Calculated properties

PbTiF5 (space group No. 15) | r²SCAN+U shifted to the HSE06 gap | static refractive index n(0): 1.59 | high-frequency dielectric constant: 2.53 | refractive index n (λ = 589 nm): 1.61 | zero-frequency electronic birefringence Δn(0): 0.036 | birefringence at 589 nm: 0.037 | V_d: 44
C34H24N6O10Zn2 (space group No. 2) | HSE06 | calculated smallest direct band-gap energy E_g,dir: 3.62 eV | calculated electronic band gap E_g with SOC included: 3.51 eV
KPuO2(CO3) (space group No. 194) | r²SCAN and HSE06 | highest polar LO phonon frequency: 1543 cm-1
CuNiCr2O8 (space group C2/m) | r²SCAN+U | calculated smallest direct band-gap energy E_g,dir: 1.58 eV
Cd0.486Mg0.514Se (space group F-43m), random alloy | HSE06 | calculated electronic band gap E_g with SOC included: 2.38 eV | calculated band-gap bowing: 0.49 eV
TiNb7 (space group No. 139), (1 0 0) slab, film thickness 6.9 Å | AM05 (remark: doubtful: it includes the strain energy of another functional's geometry) | specific surface energy: 2.37 J/m^2
ZnGePAs (space group No. 160) | r2SCAN | near-Fermi-level density of states (DOS, window half-width ≈ 0.2 eV): 0.043 states/eV per atom
La2RhIr3Sb4 (space group P-4m2) | r2SCAN | Rh-projected spin moment magnitude from a calculation with spin-orbit coupling: 0.38 μ_B
Y4InGaN2 (space group No. 187) | PBEsol | crystallographic density D_x: 5.915 g/cm3 | avg. NN distance r_NN: 2.599 Å | a: 3.480 Å | unit cell dimension c: 15.21 Å | average Y-site bond length (3 nearest neighbors): 2.409 Å
Im-3m Na(100) on I4/mmm NbGa3(001) | r²SCAN+rVV10 | separation work: 1.08 J/m^2 | closest atomic contact across the interface: 2.88 Å | work function difference (Na minus NbGa3): -1.96 eV
Ti4PtBi2 (space group I4/mcm) | r2SCAN | energy span of the magnon dispersion: 430 meV
K3NaO(NO2)2 (space group No. 71) | r2SCAN | avg. Bader charge (K): 0.84 e | avg. Bader charge (Na): 0.85 e | avg. Bader charge (N): 0.43 e | avg. Bader charge (O): -0.85 e
TaAsSe (space group No. 71) | r²SCAN+rVV10 | average volume per atom: 18.7 Å3/atom
YNi4Sn2 (space group I4/mcm) | r2SCAN | formation energy from the elements: -0.39 eV atom⁻¹
KI4 (space group P1) | r²SCAN+rVV10 | interband part of Im ε(ω) at a photon energy of 0.5 eV: 0.72 | interband part of Im ε(ω) at a photon energy of 0.75 eV: 0.69 | interband part of Im ε(ω) at a photon energy of 1 eV: 1.0 | interband part of Im ε(ω) at a photon energy of 1.25 eV: 1.1 | interband part of Im ε(ω) at a photon energy of 1.5 eV: 1.2 | interband part of Im ε(ω) at a photon energy of 2 eV: 1.7
CdI2-type cobaltous bromide | PBE (remark: in its own antiferromagnetic order) | magnetization M: 0.00 μB per atom
SbTe5 (space group No. 10) | optB86b-vdW | formation energy from the elements: -0.01 eV atom⁻¹
SiP, sheet, two layers, turned 180°, P over Si | HSEsol | ionization potential: 6.01 eV
PbH3Cl (space group Cmc21) | rVV10 | formation energy from the elements: 0.10 eV atom⁻¹
K4Ce3BiSe8 (space group No. 166) | r²SCAN+rVV10 | barycentre of the filled part of the Bi 6s band referenced to the valence band edge E_v: -11.15 eV | Bi 6p PDOS per atom integrated over occupied states: 2.2 | Se 4p PDOS per atom integrated over occupied states: 4.8 | barycentre of the filled part of the Se 4p band referenced to the valence band edge E_v: -2.66 eV
Hf2(CN2)N2 (space group No. 164), electrons | HSE06 + SOC | Seebeck coefficient (1e+18 cm⁻³ doping, 600 K): -656 uV/K | Seebeck coefficient (1e+19 cm⁻³ doping, 600 K): -457 uV/K | Seebeck coefficient (1e+20 cm⁻³ doping, 600 K): -262 uV/K | Seebeck coefficient (1e+21 cm⁻³ doping, 600 K): -84 uV/K
BaAgSb (space group No. 194) | r²SCAN+rVV10 | Ba c-axis RMS displacement at 298 K: 0.102 Å | root-mean-square displacement of barium perpendicular to the c axis at 298 K: 0.105 Å | Ag c-axis RMS displacement at 298 K: 0.139 Å | root-mean-square displacement of silver perpendicular to the c axis at 298 K: 0.104 Å | Sb c-axis RMS displacement at 298 K: 0.125 Å | root-mean-square displacement of antimony perpendicular to the c axis at 298 K: 0.086 Å
AgTaNb2W4 (space group C2/m) | r²SCAN+SOC | average volume per atom: 16.7 Å3/atom
BaSrCaMgSi2O8 (space group No. 156) | r2SCAN | shear modulus μ: 69.0 GPa | Young's modulus: 172 GPa | lateral contraction ratio ν: 0.25 | crystallographic density D_x: 4.40 g/cm3 | hydrostatic bulk modulus: 112 GPa | universal elastic anisotropy index: 0.19
O1-nickel(IV) oxide | r²SCAN+rVV10 | bulk modulus: 85 GPa
Ca8As5Br (space group No. 82) | r²SCAN+rVV10 | As 4s PDOS per atom integrated over occupied states: 1.8 | barycentre of the filled part of the As 4s band referenced to the valence band edge E_v: -9.56 eV | As 4p PDOS per atom integrated over occupied states: 5.0 | barycentre of the filled part of the As 4p band referenced to the valence band edge E_v: -1.46 eV | Br 4p PDOS per atom integrated over occupied states: 5.7 | barycentre of the filled part of the Br 4p band referenced to the valence band edge E_v: -5.42 eV
ScTi2ZnC (space group No. 123) | r2SCAN | Sc 3d partial density of states at the Fermi level per eV per Sc atom: 0.41 | Ti 3d partial density of states at the Fermi level per eV per Ti atom: 0.84 | Zn 3d partial density of states at the Fermi level per eV per Zn atom: 0.018 | C 2p partial density of states at the Fermi level per eV per C atom: 0.055
cubic beryllium sulfide (110) covered by rhombohedral zinc metatitanate (0001) | r²SCAN+rVV10 | separation work: 0.429 J/m^2 | closest atomic contact across the interface: 2.45 Å | interfacial dipole shift: 0.401 eV
YCuZnP2 (space group P3m1) | r2SCAN | phonon contribution to the Helmholtz free energy (T = 50 K): 36 meV/atom | phonon contribution to the Helmholtz free energy (T = 100 K): 32 meV/atom | phonon contribution to the Helmholtz free energy (T = 200 K): 15 meV/atom | phonon contribution to the Helmholtz free energy (T = 298 K): -12 meV/atom | phonon contribution to the Helmholtz free energy (T = 600 K): -137 meV/atom | phonon contribution to the Helmholtz free energy (T = 1000 K): -362 meV/atom
Pd2PtBi4 (space group No. 166) | r2SCAN | shear modulus μ: 19.2 GPa | Young's modulus: 54.0 GPa | lateral contraction ratio ν: 0.40 | crystallographic density D_x: 12.1 g/cm3 | hydrostatic bulk modulus: 94.1 GPa | universal elastic anisotropy index: 0.62
UCu2Ge2 (space group No. 139) | r2SCAN | U-projected spin moment magnitude from a calculation with spin-orbit coupling: 2.35 μ_B
K3Ce2PuTe6 (space group C2/m) | r²SCAN+rVV10 | distance between the nearest plutonium and tellurium atoms: 3.16 Å | distance between the nearest cerium and tellurium atoms: 3.20 Å | distance between the nearest potassium and tellurium atoms: 3.50 Å